NaCeMnS3 [Pnma]
functional: r2SCAN
cell volume per atom: 22.9 A^3/atom

TaW$_{3}$ [No. 65]
functional: r2SCAN
Drude plasma frequency: 6.48 eV
rms electron group velocity at E$_{F}$: 8.46 ×10⁵ m/s
ρ$_{0}$ × λ: 10.8 ×10⁻¹⁶ Ω m²
min. plasma freq.: 6.16 eV
ħω_p (max): 6.70 eV
best-axis ρλ: 9.90 ×10⁻¹⁶ Ω m²

Ba$_{2}$SrSn$_{2}$O$_{7}$ [No. 139]
functional: r2SCAN shifted to the HSE06 gap
refractive index in the long-wavelength limit: 1.93
ε$_{∞}$: 3.73
RI at 589 nm: 1.97
optical birefringence (λ → ∞): 0.021
589 nm birefringence: 0.023
Abbe value: 36

Ti2MnSi3 [P63/mmc]
functional: r2SCAN
remark: metallic, and in good metals electrons carry most of the heat
bulk modulus divided by modulus of rigidity: 1.48
longitudinal wave speed c$_{L}$: 8.00 km/s
transverse speed of sound: 4.76 km/s
Debye velocity: 5.27 km/s
characteristic Debye temperature Θ: 667 K
minimum lattice contribution to the thermal conductivity: 1.8 W/(m K)